Calculated properties

PBEsol predicts that GeSi8C [R3m] (-1.5% uniaxial strain along [11-20]) has a density of states within about 0.2 eV of the Fermi level of 0.097 states/eV per atom, an energy relative to the unstrained cell of 1.656 meV/atom and a uniaxial stress, positive in tension of -1.983 GPa.

HISS predicts that a (1 0 0)-oriented YScAg4 surface [Cmmm, orthorhombic] (10.2 Å thin film) has a density of states within about 0.2 eV of the Fermi level of 0.518 states/eV per atom.

LDA predicts that VSe2 [R3m] (at 3 GPa) has a density of states within about 0.2 eV of the Fermi level of 0.952 states/eV per atom, a mean Fermi velocity of 2.067 10⁵ m/s, a spin polarisation near the Fermi level of -10.42 % and a largest spin moment on one atom of 0.285 μB.

PBEsol+D3 gives B3AlP3As [Pmm2] a density of states within about 0.2 eV of the Fermi level of 0.063 states/eV per atom.

LDA predicts that LaRhSiP [P4/nmm, tetragonal] has a density of states within about 0.2 eV of the Fermi level of 0.406 states/eV per atom.

r²SCAN gives HfAu4 [I4/m, tetragonal] (-0.5% axial strain in the [001] direction) a density of states within about 0.2 eV of the Fermi level of 0.243 states/eV per atom.

HSE06 predicts that TaCoAl5 [P4/mmm, tetragonal] has a density of states within about 0.2 eV of the Fermi level of 0.358 states/eV per atom, a shear modulus (Hill average) of 82.60 GPa, a Young's modulus (Hill average) of 206.8 GPa, an elastic constant C11 of 260.4 GPa, an elastic constant C12 of 60.00 GPa and an elastic constant C13 of 84.59 GPa.

HISS gives Ag7Pt [C2/m, monoclinic] a density of states within about 0.2 eV of the Fermi level of 0.236 states/eV per atom.

TPSS predicts that A15 Nb3Sb has a density of states within about 0.2 eV of the Fermi level of 0.543 states/eV per atom.

PBEsol predicts that Zn5Cu4 [I4/mmm, tetragonal] (using the Au5Cu4 cell parameters) has a density of states within about 0.2 eV of the Fermi level of 0.240 states/eV per atom.

HSE12s predicts that Ti3Pd2 [I4/mmm] has a density of states within about 0.2 eV of the Fermi level of 0.802 states/eV per atom.

r²SCAN gives Mg3Ag2P2Te [P4/mmm, tetragonal] a density of states within about 0.2 eV of the Fermi level of 0.404 states/eV per atom.

r²SCAN gives L10 TiIr a density of states within about 0.2 eV of the Fermi level of 0.868 states/eV per atom and a mean Fermi velocity of 4.505 10⁵ m/s.

HSE06 gives Co3PdNi2 [P2/m] a density of states within about 0.2 eV of the Fermi level of 0.321 states/eV per atom, a spin polarisation near the Fermi level of -31.58 % and a largest spin moment on one atom of 2.326 μB.

LDA (VWN) gives Cu5Sn [Cmmm, orthorhombic] a density of states within about 0.2 eV of the Fermi level of 0.286 states/eV per atom.

r2SCAN+SOC gives VW2 [I4/mmm, tetragonal] (shear strain of +1.5% between the [001] and [110] directions) a density of states within about 0.2 eV of the Fermi level of 0.452 states/eV per atom, a mean Fermi velocity of 6.491 10⁵ m/s, an energy relative to the unstrained cell of 0.920 meV/atom and a shear stress of 1.358 GPa.

WC predicts that La3Tl4Sn2 [C2/m, monoclinic] has a density of states within about 0.2 eV of the Fermi level of 0.334 states/eV per atom.

HSE06 gives MgHf2Ti [P4/mmm, tetragonal] a density of states within about 0.2 eV of the Fermi level of 0.582 states/eV per atom and a mean Fermi velocity of 2.970 10⁵ m/s.

PBEsol gives PdAuIn2 [P4/mmm, tetragonal] (at 15 GPa) a density of states within about 0.2 eV of the Fermi level of 0.232 states/eV per atom and a mean Fermi velocity of 11.69 10⁵ m/s.

HISS predicts that Mg4LaSi3 [P4/mmm, tetragonal] (using the Mg4LaGa3 cell parameters) has a density of states within about 0.2 eV of the Fermi level of 0.237 states/eV per atom.

HISS+SOC predicts that WIr [Cmmm, orthorhombic] (using the VIr cell parameters) has a density of states within about 0.2 eV of the Fermi level of 0.474 states/eV per atom and a mean Fermi velocity of 4.831 10⁵ m/s.

HSE06 predicts that GaAl4N2As3 [R3m, rhombohedral] (under biaxial strain of +0.75% in the (0001) plane) has a density of states within about 0.2 eV of the Fermi level of 0.026 states/eV per atom, an energy relative to the unstrained cell of 1.190 meV/atom and a mean in-plane stress, positive in tension of 1.441 GPa.

HISS predicts that ordered Ba2Mg0.5Cd0.5 [P4/mmm, tetragonal] has a density of states within about 0.2 eV of the Fermi level of 0.994 states/eV per atom, a shear modulus (Hill average) of 9.50 GPa, a Young's modulus (Hill average) of 22.98 GPa, an elastic constant C11 of 28.57 GPa, an elastic constant C12 of 5.69 GPa and an elastic constant C13 of 7.73 GPa.

SCAN+rVV10 gives TiIrRhIn [I-4m2, tetragonal] (under biaxial strain of +1% in the (001) plane) a density of states within about 0.2 eV of the Fermi level of 0.272 states/eV per atom, a mean Fermi velocity of 6.602 10⁵ m/s, an energy relative to the unstrained cell of 2.411 meV/atom and a mean in-plane stress, positive in tension of 3.026 GPa.

SCAN+rVV10 predicts that VNi2Zn [P4/mmm, tetragonal] has a density of states within about 0.2 eV of the Fermi level of 0.608 states/eV per atom and a mean Fermi velocity of 3.896 10⁵ m/s.

BEEF-vdW predicts that V4PtZn [P4/mmm, tetragonal] has a density of states within about 0.2 eV of the Fermi level of 1.101 states/eV per atom.

rMS-RPBEl gives Ag2Zn3 [R-3m, rhombohedral] a density of states within about 0.2 eV of the Fermi level of 0.219 states/eV per atom.

HISS predicts that a (1 0 1)-oriented Hf5Ru4Ni surface [P4/mmm, tetragonal] (12.5 Å thin film) (remark: doubtful: the cells may differ in a second way, such as a distortion that only some of them made, so their differences needn't come from the stated change) has a density of states within about 0.2 eV of the Fermi level of 0.344 states/eV per atom.

LDA (VWN) predicts that Mo4W5 [P-3m1, trigonal] (using the Ta4W5 cell parameters) has a density of states within about 0.2 eV of the Fermi level of 0.564 states/eV per atom.

PBEsol predicts that Ca2Al3Ga5 [Pm] has a density of states within about 0.2 eV of the Fermi level of 0.217 states/eV per atom and an energy relative to the C222 order of 28.22 meV/atom.

BLYP predicts that L12 TiRh3 (+3% axial strain in the [111] direction) has a density of states within about 0.2 eV of the Fermi level of 1.052 states/eV per atom, a mean Fermi velocity of 3.685 10⁵ m/s, an energy relative to the unstrained cell of 13.14 meV/atom and a uniaxial stress, positive in tension of 9.152 GPa.

LDA predicts that TaB [Fm-3m] (on the lattice of TaC) has a density of states within about 0.2 eV of the Fermi level of 0.175 states/eV per atom and a mean Fermi velocity of 6.699 10⁵ m/s.